According to r2SCAN meta-GGA, alpha-quartz-type GaAsO4 [P3_121] has an EFG Vzz (Ga) of -2.13 ×10²¹ V/m², a η of the EFG at Ga of 0.84, an unsigned quadrupole coupling constant (QCC) of Ga of 8.83 MHz, a highest nuclear quadrupole resonance frequency of gallium of 4.91 MHz, an EFG Vzz (As) of -1.08 ×10²¹ V/m² and a η of the EFG at As of 0.70.
At the r²SCAN+rVV10 level, Ba4 Bi4 Sn1 [P4_2/nmc] shows an EFG Vzz (Bi) of 87.8 ×10²¹ V/m², a η of the EFG at Bi of 0.23, an unsigned quadrupole coupling constant (QCC) of Bi of 896 MHz and a highest nuclear quadrupole resonance frequency of bismuth of 149 MHz.
At the r2SCAN meta-GGA level, C1 Ti3 V3 [Fd-3m] shows an EFG Vzz (Ti) of -6.26 ×10²¹ V/m², a η of the EFG at Ti of 0.15, an unsigned quadrupole coupling constant (QCC) of Ti of 37.4 MHz, a highest nuclear quadrupole resonance frequency of titanium of 7.99 MHz, an EFG Vzz (C) of -0.19 ×10²¹ V/m² and a η of the EFG at C of 0.00.
According to r²SCAN+rVV10, Bi1 Co1 In1 La2 [P4/mmm] has an EFG Vzz (La) of 12.5 ×10²¹ V/m², a η of the EFG at La of 0.89, an unsigned quadrupole coupling constant (QCC) of La of 62.2 MHz, a highest nuclear quadrupole resonance frequency of lanthanum of 12.2 MHz, an EFG Vzz (Co) of -14.2 ×10²¹ V/m² and a η of the EFG at Co of 0.00.
According to r2SCAN meta-GGA, Pt2 Si2 Sr1 Zn1 [P-3m1] has an EFG Vzz (Sr) of -2.54 ×10²¹ V/m², a η of the EFG at Sr of 0.00, an unsigned quadrupole coupling constant (QCC) of Sr of 18.7 MHz, a highest nuclear quadrupole resonance frequency of strontium of 3.12 MHz, an EFG Vzz (Zn) of 2.91 ×10²¹ V/m² and a η of the EFG at Zn of 0.00.
According to r2SCAN meta-GGA, H6 Os1 Ra2 [Fm-3m] has an EFG Vzz (Ra) of 0.00 ×10²¹ V/m², an EFG Vzz (Os) of 0.00 ×10²¹ V/m², an EFG Vzz (H) of 1.02 ×10²¹ V/m², a η of the EFG at H of 0.00, an unsigned quadrupole coupling constant (QCC) of H of 0.071 MHz and a highest nuclear quadrupole resonance frequency of hydrogen of 0.053 MHz.
According to r2SCAN meta-GGA, BaYMn2S5 [P4/mmm] has an EFG Vzz (Mn) of 0.00 ×10²¹ V/m².
At the r2SCAN meta-GGA level, Ca2 La2 Pt3 [R-3m] shows an EFG Vzz (Ca) of 1.88 ×10²¹ V/m², a η of the EFG at Ca of 0.00, an unsigned quadrupole coupling constant (QCC) of Ca of 1.85 MHz, a highest nuclear quadrupole resonance frequency of calcium of 0.397 MHz, an EFG Vzz (La) of -4.16 ×10²¹ V/m² and a η of the EFG at La of 0.00.
According to r2SCAN meta-GGA, RuMo2S4 [P-1] has an EFG Vzz (Ru) of -3.33 ×10²¹ V/m², a η of the EFG at Ru of 0.90, an unsigned quadrupole coupling constant (QCC) of Ru of 37.1 MHz and a highest nuclear quadrupole resonance frequency of ruthenium of 9.97 MHz.
At the r2SCAN meta-GGA level, HfCuAs2 [P4/nmm] shows an EFG Vzz (Hf) of -1.55 ×10²¹ V/m², a η of the EFG at Hf of 0.00, an unsigned quadrupole coupling constant (QCC) of Hf of 126 MHz, a highest nuclear quadrupole resonance frequency of hafnium of 27.1 MHz, an EFG Vzz (Cu) of 0.56 ×10²¹ V/m² and a η of the EFG at Cu of 0.00.
At the r²SCAN+rVV10 level, As1 Ba2 Bi1 [Cmcm] shows an EFG Vzz (Ba) of 6.62 ×10²¹ V/m², a η of the EFG at Ba of 0.04, an unsigned quadrupole coupling constant (QCC) of Ba of 37.8 MHz, a highest nuclear quadrupole resonance frequency of barium of 18.9 MHz, an EFG Vzz (Bi) of 118 ×10²¹ V/m² and a η of the EFG at Bi of 0.13.
At the r2SCAN meta-GGA level, B2 Ga1 Rh2 [I4/mmm] shows an EFG Vzz (B) of -1.06 ×10²¹ V/m², a η of the EFG at B of 0.00, an unsigned quadrupole coupling constant (QCC) of B of 1.04 MHz and a highest nuclear quadrupole resonance frequency of boron of 0.518 MHz.